FeCoSi2 [P2_1] by r2SCAN meta-GGA → formation energy from the elements -0.4 eV per atom
RbY2Cu3S5 [Cmcm] by r2SCAN meta-GGA → formation energy from the elements -1.5 eV per atom